DFT results

1. Hf4ScP5 [R-3m, no. 166]: DFT (r2SCAN) reflectivity at 450 nm 36 %, reflectivity at 550 nm 36 %, reflectivity at 633 nm 38 %, reflectivity at 650 nm 39 %
2. Pt2RhMgB [P4/mmm, no. 123]: DFT (r2SCAN) reflectivity at 450 nm 61 %, reflectivity at 550 nm 62 %, reflectivity at 633 nm 59 %, reflectivity at 650 nm 59 %
3. InZn3La4 [R-3m, no. 166]: DFT (r2SCAN) reflectivity at 450 nm 61 %, reflectivity at 550 nm 62 %, reflectivity at 633 nm 58 %, reflectivity at 650 nm 58 %
4. Y3Mg3RhCuAu [P-6]: DFT (r2SCAN) reflectivity at 450 nm 54 %, reflectivity at 550 nm 58 %, reflectivity at 633 nm 63 %, reflectivity at 650 nm 62 %